Simulation summary

* tetragonal Na10Se4S (I4/m, tetragonal): r2SCAN+rVV10 energy above hull 2 meV/atom, cohesive energy 2.94 eV/atom, density 2.56 g/cm³
* chalcopyrite-type CuPN2, uniaxial [110] strain of +1.5%: DFT (PBEsol) lowest optical phonon at the zone centre (negative if imaginary) 110.9 cm⁻¹, mean lattice thermal conductivity at 300 K 13.25 W/(m K), lattice thermal conductivity across the c axis at 300 K 12.54 W/(m K), lattice thermal conductivity along the c axis at 300 K 14.68 W/(m K), mean lattice thermal conductivity at 300 K with a single isotope of each element 13.30 W/(m K)
* Na3Ba2B6O12F (P63/m): r2SCAN meta-GGA elastic constant (C11) 116 GPa, elastic constant (C12) 45.8 GPa, elastic constant (C13) 30.6 GPa, elastic constant (C33) 77.6 GPa, elastic constant (C44) 7.8 GPa
* orthorhombic Nb2VSi6 (C222, orthorhombic): r2SCAN meta-GGA bulk modulus 183 GPa
* tetragonal La2Pt3AgAl4 (P-4m2, tetragonal): r2SCAN meta-GGA permittivity at 633 nm (ε1) -7.8, permittivity at 633 nm (ε2) 13
* cubic Ba2HfZrS6 (Fm-3m, cubic), electron carriers: r2SCAN + spin-orbit coupling (remark: The undoped crystal's own electrons and holes change the coefficient by 10 μV/K or more up to 10¹⁸ per cm³ at 900 K, and the second set's often at heavier doping and lower temperature too. Those values hang on the gap, and on giving electrons and holes the same relaxation time. r2SCAN usually makes a gap too narrow. HSE06 gives these bands a gap of 1.25 eV) highest power factor over relaxation time (300 K) 15 ×10¹⁰ W/(m K² s), highest power factor over relaxation time (600 K) 45 ×10¹⁰ W/(m K² s), highest power factor over relaxation time (900 K) 74 ×10¹⁰ W/(m K² s)
* ferroelectric orthorhombic ZrO2, sodium at an interstitial site: r2SCAN with HSE06 band edges (remark: further charges may be stable) unpaired electrons (charge +1) 0.00, unpaired electrons (charge 0) 1
* triclinic C16H9MnO6 (P-1, triclinic): r2SCAN+rVV10 volume 10.6 Å³ per atom